Simulation summary

We ran r2SCAN on Zr3TaRu4 (Pmmm) and found that its closest Ta–Ru contact distance is 2.73 Å and its closest Zr–Ru contact distance is 2.78 Å.
We ran r2SCAN on LiBi3O4Br2 (Amm2) and found that its closest Li–O contact distance is 2.07 Å, its closest Bi–O contact distance is 2.24 Å and its closest Bi–Br contact distance is 3.35 Å.
We ran r2SCAN+rVV10 on La5U2S12 (C2/m) and found that its closest U–S contact distance is 2.59 Å and its closest La–S contact distance is 2.81 Å.
When K6MnSe4 (P63mc) is calculated with r2SCAN+rVV10, the closest Mn–Se contact distance is 2.57 Å and the closest K–Se contact distance is 3.21 Å.
We ran r2SCAN+rVV10 on BaMnSi (P4/nmm) and found that its closest Mn–Si contact distance is 2.61 Å and its closest Ba–Si contact distance is 3.34 Å.
When PuMnBe2H8 (P-31m) is calculated with r2SCAN, the closest Mn–H contact distance is 1.61 Å, the closest Be–H contact distance is 1.70 Å and the closest Pu–H contact distance is 2.33 Å.
We ran r2SCAN+rVV10 on Tl3PbCl5 (P41) and found that its closest Pb–Cl contact distance is 2.80 Å and its closest Tl–Cl contact distance is 3.01 Å.
We ran r2SCAN+rVV10 on C12H22Br2 (C2/c) and found that its closest C–H contact distance is 1.08 Å, its C–C nearest-neighbor distance is 1.37 Å and its closest C–Br contact distance is 2.02 Å.
We ran r2SCAN+rVV10 on Ba6SbPo2I3 (C2/m) and found that its closest Ba–Sb contact distance is 3.39 Å, its closest Ba–Po contact distance is 3.49 Å and its closest Ba–I contact distance is 3.57 Å.
When Sc2AgSn4 (I4/mmm) is calculated with r2SCAN, the closest Ag–Sn contact distance is 3.08 Å and the closest Sc–Sn contact distance is 3.08 Å.
We ran r2SCAN on MgPtGe (Pnma) and found that its closest Pt–Ge contact distance is 2.51 Å and its closest Mg–Pt contact distance is 2.81 Å.
When La5Mn2B6 (R-3m) is calculated with r2SCAN, the B–B nearest-neighbor distance is 1.83 Å, the closest Mn–B contact distance is 2.21 Å, the closest La–B contact distance is 2.81 Å and the closest La–Mn contact distance is 3.19 Å.
When LiAgF4 (C2/c) is calculated with r2SCAN, the closest Ag–F contact distance is 1.93 Å and the closest Li–F contact distance is 1.97 Å.
We ran r2SCAN on BaTa4O11 (P6322) and found that its closest Ta–O contact distance is 1.96 Å and its closest Ba–O contact distance is 2.60 Å.
We ran r2SCAN on CaAu2GaAl (I-4m2) and found that its closest Au–Al contact distance is 2.58 Å, its closest Au–Ga contact distance is 2.58 Å and its closest Ca–Au contact distance is 3.27 Å.
We ran r2SCAN+rVV10 on Tl2ZnGeS4 (I-42m) and found that its closest Ge–S contact distance is 2.24 Å, its closest Zn–S contact distance is 2.38 Å and its Tl–Tl nearest-neighbor distance is 3.11 Å.
When Rb4BaPu3O12 (Im-3m) is calculated with r2SCAN, the closest Pu–O contact distance is 1.87 Å, the closest Ba–O contact distance is 2.53 Å and the closest Rb–O contact distance is 3.11 Å.
When Y2MgNi3Ge4 (P-4m2) is calculated with r2SCAN, the closest Ni–Ge contact distance is 2.32 Å, the closest Mg–Ge contact distance is 2.56 Å and the closest Y–Ge contact distance is 3.09 Å.
When PdCu4Al5 (P4/mmm) is calculated with r2SCAN, the closest Cu–Al contact distance is 2.56 Å and the closest Pd–Al contact distance is 2.62 Å.
We ran r2SCAN on Mg3Hf2 (R-3m) and found that its Hf–Hf nearest-neighbor distance is 3.01 Å and its Mg–Mg nearest-neighbor distance is 3.18 Å.
When GdPd3 (Pm-3m) is calculated with r2SCAN, the closest Gd–Pd contact distance is 2.91 Å.
When V(OH)3 (P-1) is calculated with r2SCAN+U, the closest O–H contact distance is 0.98 Å and the closest V–O contact distance is 1.99 Å.
We ran r2SCAN on Rh4Sn3As (Pm) and found that its closest Rh–As contact distance is 2.45 Å and its closest Rh–Sn contact distance is 2.60 Å.
When NbSb (Cmcm) is calculated with r2SCAN, the closest Nb–Sb contact distance is 2.76 Å.